Within r2SCAN, F on O's site next to N on O's site in α-Al2O3 in R-3c is found to have a triple donor level (3+/2+) above E_v of -0.13 eV, a double donor level (2+/+) above E_v of -0.01 eV, a donor level (+/0) above E_v of 1.65 eV and a transition level (0/2-) above E_v of 7.18 eV.

Within DD-RSH-CAM, a S_i center in sodalite-type Mg4P6N12S is found to have an acceptor level (0/-) above E_v of 5.44 eV, an acceptor level (0/-) below E_c of 2.13 eV, a double acceptor level (-/2-) above E_v of 5.80 eV and a double acceptor level (-/2-) below E_c of 1.76 eV.

Within HSE06, N on O's site in cubic BaZrO3 in Pm-3m is found to have a triple donor level (3+/2+) above E_v of 1.14 eV, a triple donor level (3+/2+) below E_c of 3.55 eV, an acceptor level (0/-) above E_v of 1.82 eV and an acceptor level (0/-) below E_c of 2.87 eV.

A F_S center in CdS in P6_3mc (2b position, fractional coordinates 1/3, 2/3, 0.44) was studied in DD-RSH-CAM (remark: further charges may be stable), where its transition level (+/-) above E_v equals 2.71 eV and its transition level (+/-) below E_c equals 0.07 eV.

Within r2SCAN+rVV10 with HSE06 band edges, Br on S's site in BS2 in P21/c (site 4e at 0.24 0.03 0.27) is found to have a donor level (+/0) above E_v of 1.08 eV, a donor level (+/0) below E_c of 2.19 eV, an acceptor level (0/-) above E_v of 1.67 eV and an acceptor level (0/-) below E_c of 1.60 eV.

The Sn_Hf-Lu_Hf complex in monoclinic HfO2 was studied in HSE06, where its donor level (+/0) above E_v equals 0.27 eV, its donor level (+/0) below E_c equals 5.42 eV, its acceptor level (0/-) above E_v equals 0.56 eV, its acceptor level (0/-) below E_c equals 5.12 eV, its transition level (-/3-) above E_v equals 4.74 eV and its transition level (-/3-) below E_c equals 0.94 eV.

A Co_i center in molybdenite (MoS2) in P6_3/mmc was studied in HSE06 (remark: further charges may be stable), where its donor level (+/0) above E_v equals 1.19 eV, its donor level (+/0) below E_c equals 0.26 eV, its acceptor level (0/-) above E_v equals 1.32 eV and its acceptor level (0/-) below E_c equals 0.13 eV.

Within HSE06, interstitial As in CaAl2Si2-type BaMg2As2 in P-3m1 (remark: further charges may be stable) is found to have an acceptor level (0/-) above E_v of 1.17 eV and an acceptor level (0/-) below E_c of 0.50 eV.

Within r2SCAN with HSE06 band edges, a V_Na center in tetragonal NaBH4 in P4_2/nmc (remark: further charges may be stable) is found to have a transition level (+/-) above E_v of 2.70 eV and a transition level (+/-) below E_c of 4.91 eV.

A H_i center in CaAl4S7 in Pmn2_1 was studied in DD-RSH-CAM, where its transition level (+/-) above E_v equals 3.11 eV and its transition level (+/-) below E_c equals 2.39 eV.

Within r2SCAN with HSE06 band edges, a Cr_Ge center in wurtz-stannite Ag2CdGeS4 is found to have a donor level (+/0) above E_v of 0.37 eV, a donor level (+/0) below E_c of 1.38 eV, an acceptor level (0/-) above E_v of 1.47 eV and an acceptor level (0/-) below E_c of 0.28 eV.

A S_Al center in AlPS4 in P-42c was studied in r2SCAN+rVV10 with HSE06 band edges, where its acceptor level (0/-) above E_v equals 1.51 eV and its acceptor level (0/-) below E_c equals 2.22 eV.

Within r2SCAN+rVV10 with HSE06 band edges, a H_i center in MgBeSn2As4 in I-4 is found to have a transition level (+/-) above E_v of 0.87 eV and a transition level (+/-) below E_c of 0.40 eV.

Within DD-RSH-CAM, an Y_Zn center in Y2ZnO4 in C2/m is found to have a transition level (+/-) above E_v of 4.48 eV, a transition level (+/-) below E_c of 1.55 eV, a transition level (-/3-) above E_v of 4.93 eV and a transition level (-/3-) below E_c of 1.10 eV.

Within r2SCAN with HSE06 band edges, a Cl_O center in α-AlPO4 (on the 6c site with fractional coordinates (0.16, 0.74, 0.78)) is found to have a transition level (+/-) above E_v of 5.07 eV and a transition level (+/-) below E_c of 2.64 eV.

Within r2SCAN with HSE06 band edges, a V_O center in Ag2InAlO4 in P-3m1 (crystallographic site 2d, x/a = 1/3, y/b = 2/3, z/c = 0.09) (remark: further charges may be stable) is found to have a donor level (+/0) above E_v of 0.81 eV and a donor level (+/0) below E_c of 1.24 eV.